DFT results

Calculations on rhombohedral Mn2Se6Ta (R-3) with r2SCAN+rVV10 yield a cell volume V (hexagonal axes, 27 atoms) of 595.6 Å³.
With r²SCAN, we obtain for hexagonal Ca5Pb3Zn (P63/mcm) a unit-cell volume of 534.4 Å³ and a number of atoms in the cell of 18.
Calculations on monoclinic MnRu5Sn6 (C2/m) with HISS yield a unit-cell volume (Z = 2) of 467.6 Å³.
Calculations on Mg2GaPN4 (Pc) with r²SCAN yield a unit cell volume (16 atoms) of 176.2 Å³.
Calculations on hexagonal NpPt3 (P63/mmc) with PBEsol yield a unit-cell volume (Z = 2) of 137.5 Å³.
Calculations on trigonal Ag4Au3In3Pd2 (P3m1) with SevenNet-l3i5 (machine-learned potential) yield a cell volume V of 227.1 Å³, a number of atoms in the cell of 12 and a volume per atom of 18.93 Å³.
Calculations on Co5Al6 (Immm) with PBEsol yield a cell volume (22 atoms) of 266.4 Å³.
Calculations on TeSe3 (Im-3m) with LAK yield a volume of the conventional unit cell (8 atoms) of 206.6 Å³.
With PBE, we obtain for orthorhombic AgCl2Li (Pmmn) a cell volume of 160.2 Å³, a number of formula units Z of 2 and a volume per atom of 20.02 Å³.
Calculations on CaMgPH (P4/nmm) with r²SCAN yield a volume of the unit cell (Z = 2) of 139.8 Å³.
With r2SCAN+rVV10, we obtain for trigonal GeLiMgS3 (P-31m) a unit-cell volume (Z = 2) of 223.4 Å³.
With HSE06, we obtain for K3SmAs2S8 (C2/c) a cell volume (Z = 4) of 1630 Å³ and a volume per atom of 29.10 Å³.
With PET-MAD-S 1.6 (machine-learned potential), we obtain for trigonal CGe6Si5 (P3m1) a unit cell volume (Z = 1) of 236.4 Å³ and a volume per atom of 19.70 Å³.
Calculations on Sr2PbO4-type dicadmium stannate with r²SCAN yield a cell volume V of 177.6 Å³, a number of atoms in the cell of 14 and a volume per atom of 12.68 Å³.
With SevenNet-l3i5 (machine-learned potential), we obtain for monoclinic C5Nb6 a cell volume V of 273.4 Å³ and a number of atoms in the cell of 22.
Calculations on trigonal As2Mg2Zn (P3m1) with PET-OMat-S (machine-learned potential) yield a volume of the conventional unit cell of 102.8 Å³, a number of formula units Z of 1 and a volume per atom of 20.55 Å³.
With r2SCAN+rVV10, we obtain for tetragonal OSTi (P4/nmm) a unit cell volume (6 atoms) of 70.20 Å³.
Calculations on tetragonal Be2Nd2O7Si (P-421m) with MACE-MPA-0+D3(BJ) (machine-learned potential) yield a unit cell volume of 271.7 Å³ and a number of formula units Z of 2.
With MACE-MPA-0 (machine-learned potential), we obtain for orthorhombic Fe5Ga (Cmmm) a unit cell volume of 146.0 Å³ and a number of atoms in the cell of 12.
With HSE06, we obtain for rhombohedral F3O3Tl3W (R3) (remark: doubtful: it relaxed to a cell whose proportions differ from the given one's by over 8%) a unit cell volume (hexagonal axes, 30 atoms) of 584.0 Å³.
Calculations on triclinic NSe4SrV3 (P-1) with r²SCAN yield a unit cell volume (Z = 2) of 399.6 Å³.
Calculations on tetragonal Al2NiRh (P4/mmm) with r²SCAN yield a volume of the conventional unit cell of 50.44 Å³, a number of atoms in the cell of 4 and a volume per atom of 12.61 Å³.
Calculations on cubic Cu3Nb (Fm-3m) with PBEsol yield a volume of the conventional unit cell of 207.2 Å³, a number of atoms in the cell of 16 and a volume per atom of 12.95 Å³.
With PBE+U, we obtain for triclinic perovskite bismuth nickel oxide a unit cell volume of 245.2 Å³ and a number of formula units Z of 4.